DFT results

According to r2SCAN, PdPt2Ga2 (C2/m) has an ε2 at 0.5 eV excluding the intraband (Drude) term of 39, an ε2 at 0.75 eV excluding the intraband (Drude) term of 36, an ε2 at 1 eV excluding the intraband (Drude) term of 28, an ε2 at 1.25 eV excluding the intraband (Drude) term of 22, an ε2 at 1.5 eV excluding the intraband (Drude) term of 19 and an ε2 at 2 eV excluding the intraband (Drude) term of 15.

According to r2SCAN, Cu4 La1 Y5 (P4/mmm, #123) has an ε2 at 3 eV excluding the intraband (Drude) term of 6.4 and an ε2 at 5 eV excluding the intraband (Drude) term of 6.6.

At the r2SCAN level, NbMo4Cr (P4/mmm) shows an ε2 at 0.5 eV excluding the intraband (Drude) term of 50, an ε2 at 0.75 eV excluding the intraband (Drude) term of 41, an ε2 at 1 eV excluding the intraband (Drude) term of 48, an ε2 at 1.25 eV excluding the intraband (Drude) term of 64, an ε2 at 1.5 eV excluding the intraband (Drude) term of 42 and an ε2 at 2 eV excluding the intraband (Drude) term of 31.

According to r2SCAN, Ge1 In2 Sr1 (P21/m, #11) has an ε2 at 3 eV excluding the intraband (Drude) term of 14 and an ε2 at 5 eV excluding the intraband (Drude) term of 5.0.

At the r2SCAN level, Ti5Ru4In (P4/mmm) shows an ε2 at 0.5 eV excluding the intraband (Drude) term of 87, an ε2 at 0.75 eV excluding the intraband (Drude) term of 51, an ε2 at 1 eV excluding the intraband (Drude) term of 30, an ε2 at 1.25 eV excluding the intraband (Drude) term of 26, an ε2 at 1.5 eV excluding the intraband (Drude) term of 28 and an ε2 at 2 eV excluding the intraband (Drude) term of 35.

According to r2SCAN, Ni5Sb2 (C2/m) has an ε2 at 0.5 eV excluding the intraband (Drude) term of 58, an ε2 at 0.75 eV excluding the intraband (Drude) term of 36, an ε2 at 1 eV excluding the intraband (Drude) term of 26, an ε2 at 1.25 eV excluding the intraband (Drude) term of 21, an ε2 at 1.5 eV excluding the intraband (Drude) term of 18 and an ε2 at 2 eV excluding the intraband (Drude) term of 12.

At the r2SCAN level, MnRuRhZn (F-43m) shows an ε2 at 3 eV excluding the intraband (Drude) term of 22 and an ε2 at 5 eV excluding the intraband (Drude) term of 6.2.

According to r2SCAN, Bi2O2(BO3) (Cmc21) has an ε2 at 0.5 eV excluding the intraband (Drude) term of 3.1, an ε2 at 0.75 eV excluding the intraband (Drude) term of 4.9, an ε2 at 1 eV excluding the intraband (Drude) term of 5.5, an ε2 at 1.25 eV excluding the intraband (Drude) term of 6.4, an ε2 at 1.5 eV excluding the intraband (Drude) term of 3.2 and an ε2 at 2 eV excluding the intraband (Drude) term of 1.4.

According to r2SCAN, Sn3 Sr2 Zn1 (Pmm2, #25) has an ε2 at 3 eV excluding the intraband (Drude) term of 12 and an ε2 at 5 eV excluding the intraband (Drude) term of 5.1.

At the r2SCAN level, V2WMn (P4/mmm) shows an ε2 at 0.5 eV excluding the intraband (Drude) term of 54, an ε2 at 0.75 eV excluding the intraband (Drude) term of 39, an ε2 at 1 eV excluding the intraband (Drude) term of 36, an ε2 at 1.25 eV excluding the intraband (Drude) term of 37, an ε2 at 1.5 eV excluding the intraband (Drude) term of 40 and an ε2 at 2 eV excluding the intraband (Drude) term of 29.

According to r2SCAN, SrPt3Ag2 (P6/mmm) has an ε2 at 3 eV excluding the intraband (Drude) term of 11 and an ε2 at 5 eV excluding the intraband (Drude) term of 4.4.

According to r2SCAN, In1 Ni1 Pd1 Zn1 (F-43m, #216) has an ε2 at 0.5 eV excluding the intraband (Drude) term of 7.8, an ε2 at 0.75 eV excluding the intraband (Drude) term of 3.1, an ε2 at 1 eV excluding the intraband (Drude) term of 3.5, an ε2 at 1.25 eV excluding the intraband (Drude) term of 6.4, an ε2 at 1.5 eV excluding the intraband (Drude) term of 8.9 and an ε2 at 2 eV excluding the intraband (Drude) term of 9.3.